rhombohedral Ga3Al2N4P (R3m) by HSE06 hybrid DFT -> unit cell volume (hexagonal axes, 30 atoms) 374.5 Å³
Zr2PbC MAX phase by r2SCAN meta-GGA -> unit cell volume (Z = 2) 149.4 Å³
monoclinic Cs2SrZn2Se3S (Cm) by r2SCAN+rVV10 -> unit cell volume (18 atoms) 535.5 Å³, volume per atom 29.75 Å³
monoclinic Ge2Sb2S5 (Cm) by DFT (PBEsol) -> volume of the conventional unit cell (18 atoms) 405.7 Å³, volume per atom 22.54 Å³
hexagonal TaS (tantalum monosulfide) (P-6m2) by r2SCAN meta-GGA -> cell volume V (2 atoms) 30.75 Å³
FeB-type manganese monoboride by r2SCAN meta-GGA -> unit-cell volume 66.56 Å³, number of formula units Z 4, volume per atom 8.320 Å³
triclinic FeVO3 (P-1) by r2SCAN+U -> unit cell volume 103.9 Å³, number of atoms in the cell 10
rhombohedral MgVN2 (R-3m) by PET-OMAD-S (machine-learned potential) -> cell volume V (hexagonal axes) 108.2 Å³, number of atoms in the cell 12
rhombohedral ordered Sr0.5Ca0.5O (R-3m) by vdW-DF2 -> unit cell volume (hexagonal axes) 197.1 Å³, number of atoms in the cell 12
triclinic ScAlGa2Nb4O16 (P1) by DFT (PBEsol) -> unit cell volume (24 atoms) 256.5 Å³
orthorhombic HfNbMoGa2 (Cmmm) by r2SCAN meta-GGA -> cell volume (Z = 4) 335.0 Å³
hexagonal ThIr3B2 (P6/mmm) by r2SCAN meta-GGA -> unit-cell volume 83.70 Å³, number of atoms in the cell 6
monoclinic Pt2Ni6GeSi3 (Pm) by DFT (PBEsol) -> unit cell volume (12 atoms) 142.8 Å³
orthorhombic Al2B3As3Sb2 (Imm2) by DFT (PBEsol) -> volume of the conventional unit cell (Z = 2) 374.6 Å³
zincblende aluminum phosphide (F-43m) by optB88-vdW -> unit cell volume 166.7 Å³, number of formula units Z 4, volume per atom 20.83 Å³
tetragonal Ti2WGe2 (P4/mbm) by DFT (PBEsol) -> volume of the unit cell (Z = 2) 151.8 Å³